Calculated properties

Q: What does rev-vdW-DF2 give for Sb7PS12 (space group Pm)?
A: The cell volume V is 475.7 Å³ and the number of formula units Z is 1.

Q: What does PBEsol give for Sr₃Ca₃Pt₃Ag₂Au (space group C2)?
A: The cell volume V is 609.8 Å³ and the number of atoms in the cell is 24.